{"compound": "monoclinic Pt2AuGa4", "space_group": "C2/m", "method": "DFT-r2SCAN", "bulk elastic modulus [GPa]": 124}
{"compound": "Ge2BiSbSe5", "space_group": "Cm", "method": "PET-OMat-S (machine-learned potential)", "wavenumber of the lowest-lying optical phonon at the Brillouin zone centre (negative if imaginary) [cm⁻¹]": -68.39}
{"compound": "tetragonal PuOTe", "space_group": "P4/nmm", "method": "DFT-HSE06", "calculated band gap [eV]": 0.0}
{"compound": "wurtzite-derived β-CuGaO2", "method": "r2SCAN shifted to the HSE06 gap", "refractive index n (λ → ∞)": 2.17, "optical permittivity ε_opt": 4.71, "589 nm refractive index": 2.46, "Δn (long-wavelength limit)": 0.088, "Δn(589 nm)": 0.393, "direct absorption edge (α = 1 μm⁻¹) [eV]": 1.82}
{"compound": "P63/mmc NbSe2(0001) on P-4m2 InGaP2(100) [zincblende (110)]", "method": "r2SCAN+rVV10 with HSE06 band edges", "remark": "this method failed a lab check: a barrier's change between two metals on one substrate", "Schottky barrier height for electrons [eV]": 1.27, "Schottky barrier height for holes [eV]": 0.51}
{"compound": "Ba2ZnGa4Al3", "space_group": "P-4m2", "method": "DFT-r2SCAN", "closest Ga–Al contact distance [Å]": 2.66, "closest Zn–Ga contact distance [Å]": 2.67, "closest Ba–Ga contact distance [Å]": 3.47}
{"compound": "orthorhombic ZnCoSnO4", "space_group": "Imma", "system": "at T = 600 K", "method": "r2SCAN+U", "κ_L,a [W/(m K)]": 8.4, "lattice thermal conductivity along the b axis [W/(m K)]": 11, "lattice thermal conductivity along [001] [W/(m K)]": 9.0}
{"compound": "Sn3TeSe8", "space_group": "R-3m", "system": "Sb on Sn's site", "method": "r2SCAN+rVV10 with HSE06 band edges", "(+1/0) CTL above the VBM [eV]": 0.13, "(+1/0) CTL below the CBM [eV]": 0.17, "(0/−1) CTL above the VBM [eV]": 0.26, "(0/−1) CTL below the CBM [eV]": 0.05}